First-principles data

r2SCAN gives Sc4SnN3 (P6_3/mmc) a real dielectric function ε1(633 nm) of -2.6 and a dielectric loss factor ε″ at 633 nm wavelength of 7.7. r2SCAN gives W2Ru5ZnB2 (P4/mbm) a real dielectric function ε1(633 nm) of 8.9 and a dielectric loss factor ε″ at 633 nm wavelength of 27. r2SCAN gives Ba2IrPd3Sb4 (P-4m2) a real dielectric function ε1(633 nm) of -2.2 and a dielectric loss factor ε″ at 633 nm wavelength of 9.4. r2SCAN predicts that MoPd6Cu (P4/mmm) has a real dielectric function ε1(633 nm) of -15 and a dielectric loss factor ε″ at 633 nm wavelength of 36. r2SCAN gives Ni8Si2As (C2/m) a real dielectric function ε1(633 nm) of -3.5 and a dielectric loss factor ε″ at 633 nm wavelength of 17. r2SCAN predicts that Sc3S4 (C2/m) has a real dielectric function ε1(633 nm) of 4.4 and a dielectric loss factor ε″ at 633 nm wavelength of 1.1. r2SCAN predicts that ordered Ga0.75Al0.25 (Imm2) has a real dielectric function ε1(633 nm) of -62 and a dielectric loss factor ε″ at 633 nm wavelength of 11. r2SCAN gives Hf2CuBi (P21/m) a real dielectric function ε1(633 nm) of 8.3 and a dielectric loss factor ε″ at 633 nm wavelength of 17.